{"formula": "B2 YbZn", "xc": "DFT (r2SCAN)", "states at Fermi level with spin-orbit coupling [per eV per atom]": 1.59}